At the r2SCAN level, URhSi2 (space group No. 62) shows a density of 9.50 g/cm³, an energy above competing phases of -32 meV/atom, a cohesive energy of 5.86 eV/atom and a states at Fermi level of 0.22 per eV per atom.

At the r2SCAN+rVV10 with HSE06 band edges level, a ZnSe(110)/AlAs(110) heterostructure (remark: this method missed its lab check) shows a conduction offset (film less substrate) of -0.17 eV.

At the r2SCAN level, Sc2RuAl (space group No. 123) shows a nearest neighbours (Sc–Ru) of 2.77 Å and a nearest neighbours (Sc–Al) of 2.94 Å.

At the r2SCAN+rVV10 level, Mn3Sb4(N2H4)2(OH)2S8 (space group No. 2) shows an elastic constant (C45) of 3.2 GPa, an elastic constant (C46) of -2.8 GPa and an elastic constant (C56) of -1.3 GPa.